Simulation summary

| crystal | symmetry | case | functional | Sommerfeld coefficient γ [mJ/(mol K²)] |
|---|---|---|---|---|
| NiCoSi | #62 | (110) surface plane, film 4.4 angstroms in thickness | PBEsol+DMFT | 16.653 |